{"compound": "B2 WMo", "space_group": "Pm-3m", "method": "DFT (PBE)", "formation energy [eV atom⁻¹]": -0.01}
{"compound": "Chevrel-phase BaMo6S8", "method": "DFT (PBEsol)", "formation energy [eV atom⁻¹]": -0.99}
{"compound": "NiPdSi", "space_group": "P-62m, hexagonal", "method": "DFT (r2SCAN)", "formation energy [eV atom⁻¹]": -0.61}
{"compound": "(H3O)Cl5", "space_group": "Cm, monoclinic", "method": "r²SCAN+D4", "formation energy [eV atom⁻¹]": -0.56}